## HfO8Si2Zr (space group Pm, #6)
SevenNet-l3i5 (machine-learned potential) results
cell volume: 131.8 Å³
number of formula units Z: 1

## orthorhombic MgN2Si (space group Pna2_1, #33)
PBE results
cell volume (16 atoms): 175.9 Å³

## C3F6LiO6P (space group R-3, #148)
r2SCAN results
cell volume (hexagonal axes): 686.5 Å³
number of formula units Z: 3
volume per atom: 13.46 Å³

## SrSiS3 (space group Pm-3m)
WC results
cell volume (Z = 1): 98.75 Å³

## smithsonite (ZnCO3) (space group R-3c)
r²SCAN+rVV10 results
cell volume (hexagonal axes): 276.9 Å³
number of atoms in the cell: 30

## Cd2HgMgTe4 (space group P-42m, #111)
LDA results
cell volume: 265.2 Å³
number of formula units Z: 1
volume per atom: 33.15 Å³

## FeNi2Pt (space group P2/m, #10)
PBEsol results
cell volume: 143.7 Å³
number of formula units Z: 3

## CsBaCO3F (space group P-6m2)
r²SCAN+D4 results
cell volume (Z = 1): 137.6 Å³

## LiInO2 (space group R-3m)
r2SCAN results
cell volume (hexagonal axes, 12 atoms): 130.6 Å³

## Ti3Pd2 (space group I4/mmm)
PBEsol results
cell volume: 156.1 Å³
number of formula units Z: 2

## cubic KCdF3 (space group Pm-3m)
SevenNet-l3i5 (machine-learned potential) results
cell volume: 89.29 Å³
number of atoms in the cell: 5

## Al2GeSb4Zn (space group I-42m, #121)
r²SCAN+rVV10 results
cell volume (16 atoms): 458.4 Å³

## AgB2LiS4 (space group I-4, #82)
LAK results
cell volume (16 atoms): 255.7 Å³

## Ag2Ge2LaSr (space group P-3m1, #164)
PBEsol results
remark: doubtful: it relaxed to a cell whose proportions differ from the given one's by over 8%
cell volume (6 atoms): 142.7 Å³
volume per atom: 23.78 Å³

## BH4Li (space group Pnma, #62)
r²SCAN+rVV10 results
cell volume (24 atoms): 199.4 Å³

## AsIZn2 (space group R3m, #160)
vdW-DF-C09 results
cell volume (hexagonal axes): 313.2 Å³
number of atoms in the cell: 12
volume per atom: 26.10 Å³

## InSnTe (space group R-3m, #166)
r2SCAN results
cell volume (hexagonal axes): 667.6 Å³
number of formula units Z: 6
volume per atom: 37.09 Å³

## Cd4KP3 (space group R-3m, #166)
r2SCAN results
cell volume (hexagonal axes): 588.9 Å³
number of atoms in the cell: 24

## NZr3 (space group R-3c, #167)
r2SCAN results
cell volume (hexagonal axes): 437.8 Å³
number of atoms in the cell: 24

## NaSnSbO3 (space group P213)
r2SCAN results
cell volume (Z = 4): 480.0 Å³

## MgFe2 (space group P63/mmc)
EAM (force field) results
cell volume: 183.0 Å³
number of formula units Z: 4

## ordered InP0.5As0.5 (space group P-4m2, #115)
PBE results
cell volume (4 atoms): 112.0 Å³

## CrCu3 (space group Pm-3m, #221)
PBEsol results
remark: not the ground state
cell volume (4 atoms): 49.00 Å³

## CrCo7 (space group P4/mmm)
PET-OMat-S (machine-learned potential) results
cell volume (8 atoms): 86.67 Å³